Computed values

According to DFT-r2SCAN, MgHfN₂ (Pnma) has a magnitude of the Hf quadrupole coupling constant of 568 MHz and a max. NQR freq. (Hf) of 109 MHz.
According to r2SCAN+rVV10, LiCd2GaSe4 (I-4) has a me* (∥ ab) of 0.17 m0 and an electron mass parallel to the c-axis of 0.18 m0.
At the MACE-MPA-0 (machine-learned potential) level, Ce₄Mn₄SiGe₃ (I4mm) (under an applied pressure of 20 GPa) shows a lowest zone-centre optic mode frequency (negative when imaginary) of 54.52 1/cm.
According to PBEsol+DMFT, VAu₂ (Cmcm) (ε_biax = -0.5% in the (001) plane) has a largest persistent d-electron local moment in the paramagnet of 2.223 Bohr magnetons and a largest instantaneous d-electron local moment of 2.741 Bohr magnetons.
At the DFT-HSE06 level, CuCdAlTe₃ (Cm) shows a mean atomic volume of 30.0 A^3/atom.
According to DFT-r2SCAN, CuRh₄Ti₅ (P4/mmm) has a lowest zone-centre optic mode frequency (negative when imaginary) of 55.69 1/cm.
At the DFT (LDA) level, MgCd4S4Se (Imm2) shows a calculated bandgap energy of 0.96 eV.
According to r2SCAN+rVV10 with HSE06 band edges, Te vacancy in MgCd2ZnTe4 (I-4) (in the growth that favours it most) has a formation energy (charge +2, Fermi level at VBM) of 0.17 eV, a formation energy (charge +1, Fermi level at VBM) of 1.43 eV, a formation energy (charge 0, Fermi level at VBM) of 1.83 eV, a formation energy (charge -1, Fermi level at VBM) of 3.88 eV and a formation energy (charge -2, Fermi level at VBM) of 5.68 eV.